DFT results

Task: estimate the HSE06 hybrid DFT result for wurtz-stannite AgCd2GaSe4.
Answer: conventional cell volume 433.5 Å³ and number of atoms in the cell 16

Task: estimate the optPBE-vdW result for the Nb-Ni-Al compound Nb2NiAl8 [P4/mmm].
Answer: unit cell volume 174.3 Å³, number of atoms in the cell 11 and volume per atom 15.85 Å³

Q: What does DFT-LDA give for TiAl3-type NbGa3?
A: The cell volume V is 120.7 Å³, the number of atoms in the cell is 8 and the volume per atom is 15.09 Å³.

Q: What does DFT (PBE) give for TiSiCSn [Pmm2]?
A: The conventional cell volume (4 atoms) is 70.50 Å³.

Task: estimate the optB88-vdW result for the barium tin sulfide BaSn2S5 [Pccn].
Answer: unit cell volume 824.0 Å³, number of atoms in the cell 32 and volume per atom 25.75 Å³

Task: estimate the DFT (PBEsol) result for La2PtAuGa4Al8 [I4/mmm].
Answer: unit cell volume 603.4 Å³ and number of atoms in the cell 32

Task: estimate the HSE06 hybrid DFT result for CrSi2 [Fddd].
Answer: unit cell volume 273.8 Å³ and number of atoms in the cell 24

Task: estimate the PET-MAD-S 1.6 (machine-learned potential) result for the palladium aluminum silicide Pd4Al3Si [R3].
Answer: volume of the unit cell (hexagonal axes) 341.6 Å³ and number of atoms in the cell 24

Task: estimate the DFT (PBEsol) result for CaMgAu2Si2 [P-3m1].
Answer: volume of the unit cell 111.9 Å³ and number of atoms in the cell 6

Task: estimate the HSE06 hybrid DFT result for the cesium iodide CsI2 [C2/m].
Answer: unit cell volume (Z = 4) 711.9 Å³ and volume per atom 59.32 Å³

Task: estimate the PET-MAD-S 1.6 (machine-learned potential) result for Cd3HgSe3Te [P3m1].
Answer: unit cell volume (8 atoms) 244.1 Å³

Task: estimate the r2SCAN meta-GGA result for the lithium aluminum hafnium oxide Li3AlHfO5 [Cm].
Answer: unit-cell volume 183.0 Å³, number of formula units Z 2 and volume per atom 9.150 Å³

Q: What does r2SCAN meta-GGA give for Gd2Si2O7 [P41212]?
A: The volume of the unit cell (44 atoms) is 554.0 Å³.

Q: What does r2SCAN+D3(BJ) give for Hf2ZrS4Te2 [C2/m]?
A: The conventional cell volume is 472.1 Å³ and the number of formula units Z is 2.

Task: estimate the PET-OMat-S (machine-learned potential) result for the tungsten titanium carbide WTi4C5 [R-3m].
Answer: unit cell volume (hexagonal axes) 307.3 Å³ and number of formula units Z 3

Q: What does r2SCAN meta-GGA give for WMoCo6 [P-6m2] (remark: doubtful)?
A: The volume of the conventional unit cell is 90.66 Å³ and the number of formula units Z is 1.

Q: What does PET-OMat-S (machine-learned potential) give for In4Bi [P-3m1]?
A: The volume of the unit cell is 144.6 Å³ and the number of formula units Z is 1.

Task: estimate the r2SCAN meta-GGA result for the silver chromium telluride AgCr2Te4 [Fd-3m].
Answer: volume of the unit cell (56 atoms) 1518 Å³

Q: What does HSE06 hybrid DFT give for InGa3As3Sb [Pm]?
A: The unit cell volume is 206.6 Å³ and the number of formula units Z is 1.

Q: What does rev-vdW-DF2 give for the Ti-Cu-Ga compound TiCu2Ga [P4/mmm]?
A: The volume of the unit cell is 55.76 Å³ and the number of atoms in the cell is 4.

Task: estimate the r2SCAN+D3(BJ) result for SiF4 [C2/c] (remark: doubtful).
Answer: volume of the unit cell 271.4 Å³ and number of atoms in the cell 20

Task: estimate the PET-OMat-S+D3(BJ) (machine-learned potential) result for Bi3AsS2Te4 [R3m].
Answer: volume of the conventional unit cell (hexagonal axes) 871.3 Å³, number of formula units Z 3 and volume per atom 29.04 Å³

Q: What does DFT (PBEsol) give for Ta2NbVO10 [Pm]?
A: The unit cell volume (14 atoms) is 229.6 Å³.

Task: estimate the r2SCAN meta-GGA result for the Ni-Cu-Sn compound Ni2CuSn [Amm2].
Answer: volume of the unit cell 207.2 Å³ and number of atoms in the cell 16

Task: estimate the MACE-MPA-0 (machine-learned potential) result for ReSTe [F-43m].
Answer: unit cell volume 1050 Å³ and number of formula units Z 16

Q: What does MACE-MPA-0 (machine-learned potential) give for RhPt2CuNi4 [I4/mmm]?
A: The volume of the unit cell is 204.8 Å³ and the number of atoms in the cell is 16.

Q: What does DFT (PBEsol) give for the tantalum silicide TaSi2 [I4/mmm]?
A: The cell volume (6 atoms) is 86.75 Å³.

Q: What does DFT-LDA give for InAl4As4Sb [Imm2]?
A: The volume of the unit cell is 492.3 Å³ and the number of formula units Z is 2.

Task: estimate the r2SCAN meta-GGA result for Pb3WO6 [P1].
Answer: unit-cell volume 326.0 Å³, number of formula units Z 2 and volume per atom 16.30 Å³

Q: What does DFT-LDA give for LiFeF6 [R-3]?
A: The volume of the unit cell (hexagonal axes) is 240.4 Å³ and the number of atoms in the cell is 24.

Task: estimate the r2SCAN meta-GGA result for the beryllium zinc sulfide BeZn3S4 [P-43m].
Answer: unit cell volume 145.5 Å³, number of atoms in the cell 8 and volume per atom 18.18 Å³

Task: estimate the DFT (PBEsol) result for MgCd3Zn2Se6 [P1].
Answer: unit cell volume 308.7 Å³ and number of atoms in the cell 12